Crystal & Space group & Functional & Remark & Result \\
\hline
ordered GeS0.5Se1.5 & C2/m & rVV10 & - & unit cell volume (24 atoms) 551.4 Å³; volume per atom 22.98 Å³ \\
Ra2ThTiO6 & Fm-3m & r2SCAN meta-GGA & - & unit cell volume (Z = 4) 636.0 Å³ \\
Cd3SSe2 & Cmc2_1 & MACE-MPA-0+D3(BJ) (machine-learned potential) & - & unit cell volume (24 atoms) 664.4 Å³; volume per atom 27.68 Å³ \\
CaSc2AlO & P4/mmm & r2SCAN meta-GGA & - & volume of the unit cell 91.50 Å³; number of formula units Z 1 \\
Mn2F5 & P4/n & r2SCAN+U & - & conventional cell volume 187.5 Å³; number of formula units Z 2 \\
RbKLiBi & P2_1/m & MS0 & - & conventional cell volume 314.4 Å³; number of formula units Z 2 \\
Al2Te3 & R-3m & r2SCAN+D4 & - & unit cell volume (hexagonal axes, 15 atoms) 412.3 Å³ \\
Al3BAs4 & P-43m & DFT (PBEsol) & - & conventional cell volume 163.3 Å³; number of atoms in the cell 8 \\
Pb3Ge2HgTe6 & C2/m & MACE-MPA-0 (machine-learned potential) & - & unit cell volume 757.0 Å³; number of atoms in the cell 24 \\
stannite CuZn2InS4 & I-42m & r2SCAN meta-GGA & - & unit cell volume (Z = 2) 325.3 Å³; volume per atom 20.33 Å³ \\
Cr2Rh3 & I4/mmm & r2SCAN+rVV10 & - & unit-cell volume 133.8 Å³; number of formula units Z 2 \\
Ti4Co3Pt & C2/m & r2SCAN meta-GGA & doubtful & unit cell volume 224.2 Å³; number of atoms in the cell 16 \\
Sm3Fe4Si4 & Immm & DFT (PBE) & - & unit cell volume 376.0 Å³; number of formula units Z 2 \\
LiSr4Pd3H12 & P4/mmm & r2SCAN meta-GGA & - & unit cell volume 224.0 Å³; number of atoms in the cell 20 \\
Ti12AlCd3P2 & P-6 & rMS-RPBEl & - & unit cell volume 310.1 Å³; number of formula units Z 1; volume per atom 17.23 Å³ \\
InSn & P6_3/mmc & DFT-LDA & - & volume of the conventional unit cell (4 atoms) 110.1 Å³ \\